* Ge2Ni6P (space group #189): DFT-PBEsol unit cell volume (9 atoms) 102.2 Å³, volume per atom 11.36 Å³
* CHfNW (space group #156): DFT-PBEsol unit cell volume (Z = 1) 44.00 Å³
* gold gallium aluminum antimonide (Au3GaAlSb5) (space group #160): DFT-r2SCAN cell volume (hexagonal axes, Z = 3) 872.3 Å³
* HfN8PbSi4 (space group #160): GFN1-xTB (tight binding) cell volume V (hexagonal axes, 42 atoms) 442.3 Å³, volume per atom 10.53 Å³
* Mn2RuC6N6 (space group P-31m): MACE-MPA-0 (machine-learned potential) (remark: not the ground state) cell volume V 220.8 Å³, number of atoms in the cell 15
* double perovskite Ba2CdWO6 (space group Fm-3m): DFT-HSE06 unit cell volume 582.8 Å³, number of atoms in the cell 40
* F5NaOTe (space group #1): DFT-r2SCAN volume of the conventional unit cell (8 atoms) 119.8 Å³
* intermetallic V5Pd (space group #65): DFT-HSE06 cell volume V 159.0 Å³, number of formula units Z 2
* PbSeSn4Te4 (space group #107): PET-OMAD-S (machine-learned potential) volume of the unit cell (Z = 2) 612.3 Å³, volume per atom 30.62 Å³
* zirconium silver germanide (Zr2AgGe2) (space group #127): DFT-r2SCAN volume of the unit cell (10 atoms) 185.6 Å³
* tantalum molybdenum arsenide (TaMoAs2) (space group #164): DFT-PBEsol unit-cell volume (Z = 1) 65.38 Å³, volume per atom 16.34 Å³
* intermetallic Mo3Ir3Ga (space group #176): r2SCAN+rVV10 volume of the conventional unit cell (Z = 2) 204.7 Å³
* scandium magnesium silicide (ScMg2Si2) (space group #194): DFT-r2SCAN unit cell volume 419.6 Å³, number of atoms in the cell 20
* intermetallic Ta7Ni (space group #139): EAM (force field) conventional cell volume 274.1 Å³, number of atoms in the cell 16
* ordered W0.5Mo0.5Te2 (space group #6): vdW-DF-cx cell volume V 149.6 Å³, number of atoms in the cell 6, volume per atom 24.93 Å³
* lead molybdenum oxide (PbMoO4) (space group #141): DFT-HSE06 cell volume (24 atoms) 414.7 Å³
* intermetallic YTi2Ru3 (space group #123): MACE-MPA-0 (machine-learned potential) unit cell volume (Z = 1) 98.04 Å³
* intermetallic CoPtNi4 (space group #10): DFT-r2SCAN cell volume 69.02 Å³, number of formula units Z 1
* TaRh2Zn (space group Fm-3m): HSEsol+SOC volume of the unit cell (Z = 4) 227.3 Å³, volume per atom 14.20 Å³
* yttrium bismuth selenide (Y2BiSe) (space group #194): DFT-r2SCAN volume of the unit cell (8 atoms) 225.9 Å³, volume per atom 28.24 Å³
* MgMn2Rh2O8 (space group Imm2): r2SCAN+U unit-cell volume 292.5 Å³, number of formula units Z 2
* intermetallic Ti2Au2AlIn (space group #115): r2SCAN+rVV10 cell volume V 117.1 Å³, number of formula units Z 1, volume per atom 19.51 Å³
* nickel vanadium oxide (NiVO4) (space group #63): DFT-r2SCAN cell volume 263.3 Å³, number of formula units Z 4
* LiPdAl2 (space group Fm-3m): PET-OMat-S (machine-learned potential) unit-cell volume 227.3 Å³, number of atoms in the cell 16, volume per atom 14.20 Å³